DFT results

CuGaCl4 (P-42c) | r2SCAN | high-frequency dielectric constant 3.17 | ε_ionic 1.82 | real part of the refractive index 1.78 | optical anisotropy Δn 0.069 | reflectivity below the band gap 0.079 | electronic polarisability 15.0 Å³ per formula unit